First-principles data

Cs₂Pb(NO₃)₂Cl₂ (space group No. 141), positive charge carriers (holes) by HSE06+SOC → S (900 K, doping 1e+18 cm⁻³) 560 μV/K, S (900 K, doping 1e+19 cm⁻³) 362 μV/K, S (900 K, doping 1e+20 cm⁻³) 166 μV/K